{"formula": "Ga2AlAs3", "sg": "I-4m2", "xc": "GFN1-xTB (tight binding)", "volume of the conventional unit cell (12 atoms) [Å³]": 278.6, "volume per atom [Å³]": 23.22}
{"formula": "PdSeS", "sg": "P212121", "xc": "PBEsol", "volume of the conventional unit cell (12 atoms) [Å³]": 238.2, "volume per atom [Å³]": 19.85}
{"formula": "Co4TaZrSi4", "sg": "C2/m", "xc": "PBEsol", "volume of the conventional unit cell (20 atoms) [Å³]": 255.2}
{"formula": "PtAl", "sg": "R-3m", "xc": "TPSS", "volume of the conventional unit cell (hexagonal axes, Z = 3) [Å³]": 89.42}
{"formula": "NbSe2IBr", "sg": "P-1", "xc": "rVV10", "volume of the conventional unit cell [Å³]": 285.6, "number of formula units Z": 2}
{"formula": "In5AlN6", "sg": "P31m", "xc": "PBEsol", "volume of the conventional unit cell (Z = 1) [Å³]": 174.0, "volume per atom [Å³]": 14.50}
{"formula": "Cu3AlAs2", "sg": "I-42d", "xc": "r²SCAN+rVV10", "volume of the conventional unit cell (Z = 4) [Å³]": 380.2, "volume per atom [Å³]": 15.84}
{"formula": "SnGe2Pb2", "sg": "Imm2", "xc": "PBEsol", "volume of the conventional unit cell [Å³]": 642.1, "number of atoms in the cell": 20, "volume per atom [Å³]": 32.11}
{"formula": "Zr2Au4ZnAl", "sg": "P-3m1", "xc": "PET-OMat-S (machine-learned potential)", "volume of the conventional unit cell [Å³]": 150.1, "number of formula units Z": 1}
{"formula": "ScRuCoP2", "sg": "I-4m2", "xc": "r²SCAN+rVV10", "volume of the conventional unit cell [Å³]": 135.5, "number of formula units Z": 2}
{"formula": "LuTiNO2", "sg": "I212121", "xc": "r2SCAN", "volume of the conventional unit cell [Å³]": 224.8, "number of atoms in the cell": 20}
{"formula": "BaCdBiH", "sg": "P4/nmm", "xc": "PBEsol+D3(BJ)", "volume of the conventional unit cell [Å³]": 186.1, "number of atoms in the cell": 8}